* InRhCu10 [Cm]: PET-OMAD-S (machine-learned potential) unit-cell volume (24 atoms) 296.2 Å³, volume per atom 12.34 Å³
* CaScNi2Ga2 [P-3m1]: HSE06 hybrid DFT unit-cell volume (Z = 1) 108.5 Å³
* Cu3TaAs2I2 [Cmm2]: LDA+U unit-cell volume 375.6 Å³, number of atoms in the cell 16
* MgAl2As2 [R-3m]: r2SCAN meta-GGA unit-cell volume (hexagonal axes) 321.1 Å³, number of atoms in the cell 15
* Ba3Cu3Sc3InO12 [I222]: r2SCAN meta-GGA unit-cell volume 1206 Å³, number of atoms in the cell 88
* In3GaNAs3 [P3m1]: r2SCAN+SOC unit-cell volume 188.4 Å³, number of formula units Z 1
* KInO2 [P6_3/mmc]: HSE06 hybrid DFT unit-cell volume (Z = 2) 115.8 Å³
* BaHgPH [P4/nmm]: mBEEF unit-cell volume (8 atoms) 182.1 Å³